Calculated properties

| Compound | Space group | System | Theory | Result |
|---|---|---|---|---|
| YbRu2Si2 | I4/mmm | - | r²SCAN | net magnetization 0.00 μB per atom |
| Zr$_2$Ti$_2$CN$_3$ | R3m | +2.4% uniaxial strain parallel to [0001] | LDA | density of states within about 0.2 eV of the Fermi energy 0.349 states/eV per atom |
| Nb$_3$Sn$_2$ | P4/mbm | - | GGA-PBEsol | cell volume per atom 19.3 A^3/atom |
| BaCuZn | P-6m2 | - | r²SCAN | shear elastic modulus 8.2 GPa; elastic modulus (E) 22.8 GPa; Poisson ratio (ν) 0.39; D$_{calc}$ 5.59 g/cm^3; bulk modulus 35.3 GPa; elastic anisotropy (universal index) 0.46 |